Q: What does r2SCAN+rVV10 give for Bi2 S3 Sb2 (R-3m, No. 166) (T = 300 K)?
A: The a-axis κph within one 100 nm crystallite is 2.7 W/mK, the κL along b in a single 100 nm grain is 2.7 W/mK and the single-grain lattice thermal conductivity κl (c axis, 100 nm grain) is 0.33 W/mK.